Computed values

compound; space group; case; theory; remark; electronic specific heat coefficient C_el/T [mJ/(mol K²)]
HfFePtAl; F-43m; -; PBEsol+DMFT; -; 33.368
Ir2Co2PdAl5; C2/m; -; PBEsol+DMFT; -; 26.77
TiGaO3; R-3; -; PBEsol+DMFT; -; 21.305
Ti2WAl; Fm-3m; (110) face, t_film = 4.5 Å; PBEsol+DMFT; -; 19.716
D019 Ti3Sn; -; -; PBEsol+DMFT; -; 14.956
CrIr7; Fm-3m; +3% equibiaxial strain in (111); PBEsol+DMFT; -; 37.384
ScIrCoIn; F-43m; -; PBEsol+DMFT; -; 4.412
CoNi2; C2/m; uniaxial strain ε = -2% along [010]; PBEsol+DMFT; -; 58.11
Mn3Ga; P63/mmc; (10-10) face, t_film = 4.4 Å; PBEsol+DMFT; not the ground state; 64.00
NbFe3; Pm-3m; using the VFe3 cell parameters; PBEsol+DMFT; -; 26.364
TaVSe5; P-1; -; PBEsol+DMFT; -; 14.630
Rh7Co2; P-31m; (0001) face, t_film = 12.8 Å; PBEsol+DMFT; not the ground state; 84.510